{"compound": "CsCd2Zn2As3", "space_group": "P4mm", "method": "r2SCAN+rVV10", "volume of the conventional unit cell [Å³]": 200.0, "number of atoms in the cell": 8}
{"compound": "tungsten iron boride (W3FeB4)", "space_group": "Pmm2", "method": "r2SCAN", "unit-cell volume (Z = 1) [Å³]": 79.28}
{"compound": "lithium calcium magnesium nitride (LiCa2MgN2)", "space_group": "R3m", "method": "r2SCAN", "cell volume V (hexagonal axes) [Å³]": 305.8, "number of formula units Z": 3}
{"compound": "Sc3Ni2Ru", "space_group": "P4/mmm", "method": "r2SCAN", "cell volume V [Å³]": 94.98, "number of atoms in the cell": 6}
{"compound": "intermetallic Sc3Co2Ga4", "space_group": "C2/m", "method": "r2SCAN", "volume of the unit cell [Å³]": 304.6, "number of formula units Z": 2}
{"compound": "beryllium cadmium zinc sulfide (BeCdZn2S4)", "space_group": "Amm2", "method": "vdW-DF2", "volume of the conventional unit cell [Å³]": 342.7, "number of formula units Z": 2}
{"compound": "intermetallic Ca2ZnSn", "space_group": "P21/m", "method": "r2SCAN", "volume of the unit cell [Å³]": 222.2, "number of formula units Z": 2, "volume per atom [Å³]": 27.77}
{"compound": "coloradoite (mercury telluride)", "method": "SevenNet-0+D3(BJ) (machine-learned potential)", "unit-cell volume (8 atoms) [Å³]": 282.1}
{"compound": "PtAu", "space_group": "Fd-3m", "method": "RPBE", "cell volume V [Å³]": 549.6, "number of formula units Z": 16}
{"compound": "intermetallic SmNiGa4", "space_group": "Cmcm", "method": "r2SCAN", "cell volume [Å³]": 412.8, "number of formula units Z": 4}
{"compound": "LaSO", "space_group": "Cmce", "method": "PBEsol", "unit cell volume [Å³]": 452.3, "number of formula units Z": 8}
{"compound": "Mn3NiSb2", "space_group": "P4/nmm", "method": "r2SCAN", "cell volume V [Å³]": 214.6, "number of formula units Z": 2}
{"compound": "intermetallic BaNi3Zn5", "space_group": "Cmcm", "method": "r2SCAN+rVV10", "cell volume V [Å³]": 594.7, "number of atoms in the cell": 36}
{"compound": "Sn2GeSi", "space_group": "P21/m", "method": "PBEsol", "unit-cell volume (8 atoms) [Å³]": 221.6}
{"compound": "La2NiRh2Si3", "space_group": "Amm2", "method": "r2SCAN", "unit cell volume [Å³]": 295.5, "number of formula units Z": 2}
{"compound": "intermetallic Fe7Co", "space_group": "Im-3m", "method": "r2SCAN", "conventional cell volume (16 atoms) [Å³]": 184.6}